At the DFT (r2SCAN) level, N8Na4Pa3U in R-3m, No. 166 shows an ab-plane effective electron mass of 17 m₀ and an electron effective mass along [001] of 22 m₀.
At the r2SCAN+rVV10 level, BrGdH2 in R-3m, No. 166 shows an ab-plane effective electron mass of 2.7 m₀ and an electron effective mass along [001] of 18 m₀.
According to r2SCAN+rVV10, NaNp2S6Tl3 in C2/m, No. 12 has an electron effective mass along the a axis of 6.0 m₀, an effective mass of electrons along the ab-plane normal of 12 m₀ and an effective mass of electrons along the crystallographic b axis of 15 m₀.
At the DFT (r2SCAN) level, B14NaSc in Imma, No. 74 shows an electron effective mass along the a axis of 0.23 m₀, an effective mass of electrons along the crystallographic b axis of 0.39 m₀ and an electron effective mass along [001] of 0.79 m₀.